[r2SCAN shifted to the HSE06 gap] Sr2YOsO6 (P21/c, no. 14): calculated absorption onset relative to the band gap = 0.63 eV, threshold energy for direct absorption of 10 per micrometer = 2.98 eV, absorption coefficient at 589 nm from direct transitions = 0.00 per μm, η_max of an ideal 0.5 μm thick solar cell (direct transitions only) = 6.1 %
[r2SCAN+rVV10 shifted to the HSE06 gap] Sr3As2F (C2/c, no. 15): calculated absorption onset relative to the band gap = 0.11 eV, threshold energy for direct absorption of 10 per micrometer = 2.58 eV, absorption coefficient at 589 nm from direct transitions = 3.8 per μm, η_max of an ideal 0.5 μm thick solar cell (direct transitions only) = 26.4 %
[r2SCAN+rVV10 shifted to the HSE06 gap] Hg3BeTe4 (I-42m, no. 121): calculated absorption onset relative to the band gap = 0.06 eV, threshold energy for direct absorption of 10 per micrometer = 2.07 eV, absorption coefficient at 589 nm from direct transitions = 11 per μm, η_max of an ideal 0.5 μm thick solar cell (direct transitions only) = 26.4 %
[r2SCAN shifted to the HSE06 gap] K2Li2PaS4 (C2/m, no. 12): calculated absorption onset relative to the band gap = 0.34 eV, threshold energy for direct absorption of 10 per micrometer = 4.91 eV, absorption coefficient at 589 nm from direct transitions = 0.00 per μm, η_max of an ideal 0.5 μm thick solar cell (direct transitions only) = 7.5 %
[r2SCAN shifted to the HSE06 gap] CdPd2(PO4)2 (Fddd): calculated absorption onset relative to the band gap = 0.43 eV, threshold energy for direct absorption of 10 per micrometer = 4.01 eV, absorption coefficient at 589 nm from direct transitions = 0.00 per μm, η_max of an ideal 0.5 μm thick solar cell (direct transitions only) = 3.8 %
[r2SCAN shifted to the HSE06 gap] Cu2CoSnS4 (I-42m, no. 121): calculated absorption onset relative to the band gap = 0.05 eV, threshold energy for direct absorption of 10 per micrometer = 1.85 eV, absorption coefficient at 589 nm from direct transitions = 23 per μm, η_max of an ideal 0.5 μm thick solar cell (direct transitions only) = 29.4 %
[r2SCAN+rVV10 shifted to the HSE06 gap] CsCeTe2 (P63/mmc): calculated absorption onset relative to the band gap = 1.10 eV, threshold energy for direct absorption of 10 per micrometer = 3.57 eV, absorption coefficient at 589 nm from direct transitions = 0.00 per μm, η_max of an ideal 0.5 μm thick solar cell (direct transitions only) = 7.0 %
[r2SCAN+rVV10 shifted to the HSE06 gap] AgPuTe2 (P-421m, no. 113): calculated absorption onset relative to the band gap = 0.27 eV, threshold energy for direct absorption of 10 per micrometer = 1.72 eV, absorption coefficient at 589 nm from direct transitions = 22 per μm, η_max of an ideal 0.5 μm thick solar cell (direct transitions only) = 25.5 %